Calculated properties

With r²SCAN+D3(BJ), we obtain for a 2D slab of phosphonium bromide (space group P4/nmm, no. 129) (2 layers thick) an energy of cleavage of 1.0 J/m^2.